r2SCAN meta-GGA run on rutile tin dioxide, Al dopant on a Sn site neighboring a N dopant on an O site (remark: N_O(+4) may not be converged; the host may rearrange around N_O(+4)) finished: pair binding energy for (Al_Sn–N_O)•••• formed from Al_Sn× + N_O•••• (> 0 is attractive) = 3.99 eV
r2SCAN meta-GGA run on ordered Mg0.5Hg0.5Se (space group Pmn21) finished: mean atomic volume = 27.8 Å³ per atom
r2SCAN meta-GGA run on Sr2ScRhO6 (space group Fm-3m) finished: saturation magnetisation μ_0M_s = 0.18 T, DOS spin polarization at E_F = -100 %
HISS run on SrThF6 (space group Fm-3m) finished: computed direct gap E_g,dir = 9.667 eV, isotropic shear modulus μ (Hill approximation) = 16.95 GPa, isotropic Young's modulus in the Voigt–Reuss–Hill (VRH) scheme = 45.38 GPa, elastic stiffness coefficient c11 = 124.3 GPa, elastic stiffness coefficient c12 = 8.12 GPa, elastic stiffness coefficient c44 = 4.90 GPa
r2SCAN meta-GGA run on Y3Mg3PdZn2 (space group P-62m) finished: K_0 = 63 GPa
r2SCAN meta-GGA run on KZnBe3F9 (space group P-6c2) finished: electron occupation of the 3p subshell per potassium atom = 6.0, VBM-referenced center of mass of the occupied K 3p partial DOS = -9.67 eV, electron occupation of the 3d subshell per zinc atom = 10, VBM-referenced center of mass of the occupied Zn 3d partial DOS = -2.06 eV, electron occupation of the 2p subshell per fluorine atom = 5.7, VBM-referenced center of mass of the occupied F 2p partial DOS = -2.41 eV
r2SCAN with HSE06 band edges run on Li2SrGeS4 (space group I-42m), Li vacancy (remark: further charges may be stable) finished: ε(0/-) − E_v = 0.68 eV, E_c − ε(0/-) = 2.56 eV
r2SCAN meta-GGA run on NH4ZnBP2O8 (space group P-1) finished: K_0 = 46 GPa
r2SCAN meta-GGA run on La3ZnAl3Ge2 (space group P-62m) finished: electric field gradient V_zz at La = 7.72 ×10²¹ V/m², electric field gradient asymmetry η at the lanthanum nucleus = 0.06, La quadrupolar coupling magnitude = 38.4 MHz, La NQR frequency ν_NQR (highest line) = 8.23 MHz, electric field gradient V_zz at Zn = -1.67 ×10²¹ V/m², electric field gradient asymmetry η at the zinc nucleus = 0.00
r2SCAN meta-GGA run on calcium chloride (CaCl2) (space group Pbca) finished: modulus of rigidity = 17.9 GPa, Young's modulus of elasticity = 46.1 GPa, Poisson's coefficient ν = 0.29, mass per unit volume = 2.45 g/cm³, bulk modulus (K) = 35.9 GPa, A_U = 0.22 [expt.: CaCl2 (hydrophilite, Pnnm): density = 2.15 g/cm³]
r2SCAN meta-GGA run on La2MgGa4Al3 (space group P-4m2) finished: K_0 = 70 GPa
rVV10 run on titanium ditelluride (TiTe2) (space group P63mc) finished: minimum optical phonon frequency ω_min at the Γ point (imaginary modes negative) = 20.23 1/cm
r2SCAN meta-GGA run on Ca2PtCuAl4 (space group Amm2) finished: Ca 3d partial density of states at the Fermi level per eV per Ca atom = 0.38, Pt 5d partial density of states at the Fermi level per eV per Pt atom = 0.16, Cu 3d partial density of states at the Fermi level per eV per Cu atom = 0.074, Al 3p partial density of states at the Fermi level per eV per Al atom = 0.40
r2SCAN meta-GGA run on RaCrO4 (space group I41/a) finished: mass per unit volume = 5.72 g/cm³, signed distance to the hull of all other phases (positive above) = 33 meV atom⁻¹, E_coh per atom = 5.22 eV atom⁻¹
r2SCAN meta-GGA run on CsLiZnSe2 (space group I-4m2) finished: mean atomic volume = 26.1 Å³ per atom
r2SCAN meta-GGA run on La5Ru2 (space group C2/c), neutral Ru vacancy, Ru-rich finished: defect formation energy = 1.27 eV
HSE06 hybrid DFT run on rock-salt zinc oxide finished: computed lowest direct bandgap = 3.96 eV [expt.: ZnO (P63mc): band gap = 3.2 eV (bulk)]
r2SCAN meta-GGA run on RbBiTi2O6 (space group C2/c) finished: electron occupation of the 3d subshell per titanium atom = 2.1, VBM-referenced center of mass of the occupied Ti 3d partial DOS = -2.50 eV, electron occupation of the 2p subshell per oxygen atom = 4.9, VBM-referenced center of mass of the occupied O 2p partial DOS = -1.85 eV
r2SCAN+U run on Na3Li3Fe2(CO3)2(PO4)2 (space group P1) finished: electron occupation of the 3d subshell per iron atom = 6.2, VBM-referenced center of mass of the occupied Fe 3d partial DOS = -3.30 eV, electron occupation of the 2p subshell per carbon atom = 1.4, VBM-referenced center of mass of the occupied C 2p partial DOS = -7.30 eV, electron occupation of the 3p subshell per phosphorus atom = 1.1, VBM-referenced center of mass of the occupied P 3p partial DOS = -6.80 eV
r2SCAN meta-GGA run on K2MgRh2O6 (space group R-3) finished: O quadrupolar coupling magnitude = 4.37 MHz, O NQR frequency ν_NQR (highest line) = 1.24 MHz
r2SCAN+rVV10 shifted to the HSE06 gap run on BiCdI (space group P21/m) finished: zero-frequency electronic refractive index = 3.11, electronic contribution to the dielectric constant = 9.69, refractive index at 589 nm = 4.07, optical anisotropy Δn in the long-wavelength limit = 0.238, birefringence at 589 nm = 1.162, E_onset (direct absorption, α = 1/μm) = 1.53 eV
r2SCAN meta-GGA run on FeCuSn (space group Cmcm) finished: computed bandgap = 0.00 eV
r2SCAN meta-GGA run on NbV2 (space group P63/mmc) finished: ε_2^inter(3 eV) = 20, ε_2^inter(5 eV) = 12
optPBE-vdW run on VCu3 (space group Fm-3m) finished: mean atomic volume = 12.5 Å³ per atom